Computed values

| Formula | Space group | Method | Remark | Result |
|---|---|---|---|---|
| spinel Si$_{3}$N$_{4}$ | - | PBE+D3(BJ) | - | unit cell volume 467.5 Å³; number of atoms in the cell 56; volume per atom 8.349 Å³ |
| Sc$_{6}$AlSn | P4/mmm | HSE06 | - | volume of the unit cell 180.4 Å³; number of formula units Z 1 |
| Cs$_{2}$NaAgCl$_{6}$ | Fm$\bar{3}$m | HSE06 | - | unit cell volume 1183 Å³; number of formula units Z 4 |
| CrIr$_{7}$ | Fm$\bar{3}$m | LDA | - | cell volume 433.0 Å³; number of formula units Z 4 |
| BaMn$_{2}$PSb | I4mm | PBEsol | - | unit cell volume (10 atoms) 204.6 Å³ |
| SrRuNiSi$_{2}$ | I$\bar{4}$m2 | MS2 | - | volume of the unit cell (10 atoms) 169.7 Å³ |
| Sc$_{2}$Ti$_{2}$O$_{7}$ | C2/m | MACE-MPA-0 (machine-learned potential) | - | unit cell volume (22 atoms) 297.4 Å³ |
| NbMoS$_{3}$Se | P3m1 | GFN1-xTB (tight binding) | doubtful: it relaxed to a cell whose proportions differ from the given one's by over 8% | volume of the unit cell (Z = 1) 103.8 Å³ |
| AuScS$_{2}$ | R$\bar{3}$m | SG4 | - | cell volume (hexagonal axes, 12 atoms) 263.8 Å³ |
| BeTe | F$\bar{4}$3m | BLYP | - | cell volume (8 atoms) 190.2 Å³ |
| NaNbO$_{2}$S | P4/mmm | PBEsol | - | conventional cell volume (Z = 1) 76.12 Å³ |
| Zr$_{2}$AlB | R$\bar{3}$m | r2SCAN+rVV10 | - | unit cell volume (hexagonal axes) 218.6 Å³; number of atoms in the cell 12; volume per atom 18.22 Å³ |
| CaYb2SbBr3 | P4/mmm | r2SCAN+rVV10 | - | volume of the unit cell (Z = 1) 217.8 Å³ |
| Cu$_{6}$Zn | R$\bar{3}$m | PBEsol | - | conventional cell volume (hexagonal axes, 21 atoms) 244.6 Å³ |
| SrGe$_{2}$Br$_{5}$Cl | Cm | SCAN+rVV10 | - | volume of the unit cell (Z = 2) 560.0 Å³ |
| MgCd3Hg2S6 | P3m1 | B3LYP | - | unit-cell volume (12 atoms) 316.1 Å³ |
| BaSrHfZrO$_{6}$ | Pmmm | PBE | - | volume of the conventional unit cell (10 atoms) 146.4 Å³ |
| MgCN$_{2}$ | I$\bar{4}$m2 | r2SCAN-L | - | cell volume 110.0 Å³; number of formula units Z 2 |
| Y$_{5}$InGa$_{2}$ | I4/mcm | r2SCAN | - | volume of the unit cell (Z = 4) 865.0 Å³; volume per atom 27.03 Å³ |
| PbMn$_{2}$S$_{6}$ | P$\bar{3}$1m | r2SCAN | not the ground state | volume of the conventional unit cell (Z = 1) 183.8 Å³ |
| Hf$_{5}$Mo | Cmmm | HSE06 | - | cell volume V (Z = 2) 257.1 Å³; volume per atom 21.42 Å³ |
| SnWO4 | P213 | r2SCAN | - | conventional cell volume (24 atoms) 398.9 Å³; volume per atom 16.62 Å³ |
| PbSnSeTe | P4/mmm | r2SCAN | - | conventional cell volume (4 atoms) 124.5 Å³ |
| SnICl | Pnma | r2SCAN+rVV10 | - | unit cell volume 379.1 Å³; number of atoms in the cell 12 |